Computed values

- zincblende AlP [No. 216]: GGA-PBEsol volume of the unit cell 164.2 Å³, number of formula units Z 4
- Mo$_{3}$Co [No. 223]: r²SCAN volume of the unit cell (Z = 2) 115.9 Å³
- paraelectric LiTaO$_{3}$: PBEsol+U volume of the unit cell (hexagonal axes, 30 atoms) 318.9 Å³
- DyPtAl [No. 62]: r²SCAN volume of the unit cell (12 atoms) 233.4 Å³
- Rb$_{3}$AgBr$_{2}$ [No. 139]: MS0 volume of the unit cell (Z = 2) 530.7 Å³, volume per atom 44.23 Å³
- Ge$_{4}$S$_{2}$SeTe [No. 8]: MACE-MPA-0 (machine-learned potential) volume of the unit cell 376.7 Å³, number of formula units Z 2
- ZrTaMo$_{6}$ [No. 38]: r2SCAN+SOC volume of the unit cell 263.6 Å³, number of atoms in the cell 16
- SrFe$_{6}$Sb [No. 129]: r²SCAN volume of the unit cell 293.9 Å³, number of formula units Z 2
- BaVF$_{6}$ [No. 166]: r²SCAN volume of the unit cell (hexagonal axes) 336.2 Å³, number of atoms in the cell 24
- Ba$_{3}$Mo$_{2}$O$_{7}$ [No. 139]: GGA-PBEsol volume of the unit cell 341.5 Å³, number of formula units Z 2
- Pd2Ag2Zn [I4/mmm]: optB88-vdW volume of the unit cell (10 atoms) 158.2 Å³, volume per atom 15.81 Å³
- TaF$_{4}$ [No. 69]: vdW-DF2 volume of the unit cell 279.3 Å³, number of atoms in the cell 20
- Y$_{2}$ScMg [No. 99]: HSE volume of the unit cell (4 atoms) 115.0 Å³, volume per atom 28.74 Å³
- La3Ge5 [P-62c]: r²SCAN volume of the unit cell (Z = 2) 397.9 Å³
- Ca$_{3}$CdHf$_{4}$O$_{12}$ [No. 146]: r²SCAN volume of the unit cell (hexagonal axes) 804.0 Å³, number of atoms in the cell 60
- Sc$_{2}$ZrNb$_{2}$Sn$_{2}$H$_{8}$ [No. 123]: r²SCAN volume of the unit cell 176.2 Å³, number of atoms in the cell 15
- Sr$_{2}$ZnCd$_{3}$Ge$_{2}$Si$_{2}$ [No. 5]: PET-OMat-S (machine-learned potential) volume of the unit cell 460.1 Å³, number of atoms in the cell 20, volume per atom 23.00 Å³
- YFe$_{2}$B$_{2}$ [No. 2]: r²SCAN volume of the unit cell 124.4 Å³, number of atoms in the cell 10, volume per atom 12.44 Å³
- BiAlO3 [Pcca]: SevenNet-0 (machine-learned potential) volume of the unit cell (Z = 4) 277.1 Å³, volume per atom 13.85 Å³
- antifluorite Ca$_{2}$Si: GGA-PBEsol volume of the unit cell 357.5 Å³, number of atoms in the cell 12
- NbSn$_{3}$S$_{4}$Se$_{4}$ [No. 6]: PBE+D3(BJ) volume of the unit cell 287.5 Å³, number of formula units Z 1
- TiPtCuAl [No. 216]: MS-B86bl volume of the unit cell (Z = 4) 229.0 Å³
- SnZnTe$_{2}$ [No. 187]: r2SCAN+rVV10 volume of the unit cell (8 atoms) 298.8 Å³
- SnP$_{3}$ [No. 166]: optB86b-vdW volume of the unit cell (hexagonal axes, 24 atoms) 503.8 Å³
- RbMgPdCl$_{6}$ [No. 5]: r2SCAN+rVV10 volume of the unit cell 506.0 Å³, number of atoms in the cell 18
- GaAl4BSb6 [P3m1]: LAK volume of the unit cell 346.3 Å³, number of atoms in the cell 12
- TiMnRhPb [No. 216]: HSE volume of the unit cell 244.4 Å³, number of formula units Z 4
- cubic LaAlO$_{3}$ [No. 221]: MACE-MPA-0 (machine-learned potential) volume of the unit cell 55.51 Å³, number of formula units Z 1
- CuAlTe2 [Pm]: PET-MAD-S 1.6+D3(BJ) (machine-learned potential) volume of the unit cell 103.6 Å³, number of atoms in the cell 4
- ZrPdCuIn [No. 216]: r²SCAN volume of the unit cell (16 atoms) 274.2 Å³
- Ga$_{2}$B$_{3}$P$_{5}$ [No. 44]: GGA-PBEsol volume of the unit cell (20 atoms) 290.2 Å³
- Na$_{2}$Ge$_{2}$BiSbTe$_{6}$ [No. 8]: PET-MAD-S 1.6 (machine-learned potential) volume of the unit cell 734.5 Å³, number of formula units Z 2